Calculated properties

C8H6N2O2Se4 (space group P-1); BEEF-vdW; unit cell volume: 335.1 Å³; number of formula units Z: 1
tetragonal Ag3VO4 (silver orthovanadate) (space group I-42m); r2SCAN meta-GGA; unit cell volume (16 atoms): 242.7 Å³
Mo3WS8 (space group P-6m2); PBE+D3(BJ); unit cell volume: 207.7 Å³; number of atoms in the cell: 12
cubic AgCaCu4 (space group F-43m); PET-MAD-S 1.6 (machine-learned potential); unit cell volume (Z = 4): 358.5 Å³
hexagonal O2SnZn (space group P6_3mc); rVV10; unit cell volume: 127.0 Å³; number of atoms in the cell: 8; volume per atom: 15.88 Å³
trigonal AlAsInP (space group P3m1); PET-MAD-S 1.6+D3(BJ) (machine-learned potential); unit cell volume: 95.74 Å³; number of formula units Z: 1
WMoO4 (space group P-6m2); r2SCAN+rVV10; unit cell volume: 67.61 Å³; number of formula units Z: 1
BeAl2Te4 (space group I-4); HSE06 hybrid DFT; unit cell volume: 405.0 Å³; number of formula units Z: 2
tetragonal BeMnPt (space group I4mm); r2SCAN meta-GGA; unit cell volume (6 atoms): 76.68 Å³
monoclinic Ho5S7 (space group C2/m); GGA-PBEsol; unit cell volume: 519.6 Å³; number of atoms in the cell: 24; volume per atom: 21.65 Å³
orthorhombic Cu4Ga4La3 (space group Immm); r2SCAN meta-GGA; unit cell volume: 455.8 Å³; number of atoms in the cell: 22
orthorhombic CuDy3O (space group Cmcm); r2SCAN meta-GGA; unit cell volume: 398.8 Å³; number of formula units Z: 4
tetragonal Al2MoPt (space group P4/mmm); GGA-PBEsol; unit cell volume (Z = 1): 57.78 Å³; volume per atom: 14.45 Å³
tetragonal Ba2Cu4GaIn3 (space group P-4m2); GGA-PBEsol; unit cell volume: 222.7 Å³; number of formula units Z: 1
rhombohedral antimony triiodide; r2SCAN+rVV10; unit cell volume (hexagonal axes): 988.1 Å³; number of atoms in the cell: 24; volume per atom: 41.17 Å³
tetragonal Fe2RuV (space group P4mm); r2SCAN meta-GGA; unit cell volume: 50.60 Å³; number of formula units Z: 1
orthorhombic AlAs2B3N2 (space group Pmm2); rev-vdW-DF2; unit cell volume: 109.1 Å³; number of atoms in the cell: 8
UAu2Al (space group Pnma); r2SCAN meta-GGA; unit cell volume: 330.6 Å³; number of formula units Z: 4
δ-Al3Pd2 (space group P-3m1); GGA-PBE; unit cell volume: 81.29 Å³; number of atoms in the cell: 5
monoclinic CdC6H9N9·3H2O (space group Cc); r2SCAN+rVV10; unit cell volume (Z = 4): 1197 Å³
CuC2N3 (space group Cmcm); SevenNet-l3i5+D3(BJ) (machine-learned potential) (remark: doubtful: it relaxed to a cell whose proportions differ from the given one's by over 8%); unit cell volume (Z = 4): 301.8 Å³
tetragonal Co6MoTa (space group P4/mmm); GGA-PBEsol; unit cell volume (8 atoms): 91.11 Å³
tetragonal KSbF6 (potassium hexafluoroantimonate) (space group P4_2/mcm); r2SCAN meta-GGA; unit cell volume: 265.8 Å³; number of formula units Z: 2
RbKHgTe (space group F-43m); rMS-RPBEl; unit cell volume (16 atoms): 681.1 Å³
Na2ZnOTe (space group P4/mmm); GGA-PBEsol; unit cell volume: 89.83 Å³; number of atoms in the cell: 5
cubic perovskite barium metasilicate (space group Pm-3m); DFT-LDA; unit cell volume (5 atoms): 52.43 Å³
orthorhombic HfNbO8Zr2 (space group Amm2); GGA-PBE; unit cell volume: 272.0 Å³; number of atoms in the cell: 24
orthorhombic AlFeNa2O4 (space group C222_1); r2SCAN+U; unit cell volume: 422.4 Å³; number of atoms in the cell: 32
AuAlTe2 (space group I-42d); GGA-PBEsol; unit cell volume: 471.8 Å³; number of formula units Z: 4; volume per atom: 29.49 Å³
L12 Ag3Au; PET-OMAD-S (machine-learned potential); unit cell volume: 66.60 Å³; number of atoms in the cell: 4
cubic MoRhTaW (space group F-43m); GGA-PBEsol; unit cell volume: 248.4 Å³; number of formula units Z: 4; volume per atom: 15.53 Å³
monoclinic AlIn2Sb3 (space group Cm); DFT-LDA; unit cell volume (12 atoms): 300.5 Å³; volume per atom: 25.05 Å³